First-principles data

orthorhombic MnCrB (Ima2, #46) / DFT (PBE) / magnetic moment 0.00 μB/formula unit